Calculations on tetragonal Ti$_{2}$MnRh$_{2}$NiGa$_{2}$ (space group No. 115) with PET-OMat-S (machine-learned potential) yield a unit-cell volume (Z = 1) of 108.4 Å³.

With r²SCAN, we obtain for TcO(SO4)·H2O (space group P-1) a unit-cell volume of 230.6 Å³ and a number of formula units Z of 2.

With r²SCAN+rVV10, we obtain for orthorhombic AgGePS (space group No. 29) a unit-cell volume of 339.5 Å³ and a number of formula units Z of 4.

Calculations on hexagonal BaHf$_{2}$N$_{3}$ (space group No. 194) with r²SCAN yield a unit-cell volume (24 atoms) of 338.6 Å³.

Calculations on tetragonal Ba$_{6}$CaNi$_{2}$W$_{3}$O$_{18}$ (space group No. 87) with r²SCAN yield a unit-cell volume (60 atoms) of 822.6 Å³.

Calculations on SrPtZn2 (space group R-3m) with PBEsol yield a unit-cell volume (hexagonal axes, Z = 3) of 257.1 Å³ and a volume per atom of 21.43 Å³.

With r²SCAN, we obtain for rhombohedral Sc$_{3}$FeCo$_{8}$ (space group No. 160) a unit-cell volume (hexagonal axes, 36 atoms) of 473.0 Å³.

With r²SCAN, we obtain for calciborite (CaB2O4) (space group Pccn) a unit-cell volume of 579.0 Å³, a number of atoms in the cell of 56 and a volume per atom of 10.34 Å³.

Calculations on InSbO4 (space group Cmmm) with SG4 yield a unit-cell volume (Z = 2) of 149.0 Å³.

Calculations on orthorhombic Ti$_{3}$Ta (space group No. 63) with PBEsol yield a unit-cell volume of 270.1 Å³ and a number of formula units Z of 4.

With MACE-MPA-0+D3(BJ) (machine-learned potential), we obtain for orthorhombic Hf$_{2}$ZrTiO$_{8}$ (space group No. 35) a unit-cell volume of 292.3 Å³ and a number of formula units Z of 2.

Calculations on tetragonal NbPt$_{2}$Al (space group No. 123) with r²SCAN yield a unit-cell volume of 60.90 Å³ and a number of atoms in the cell of 4.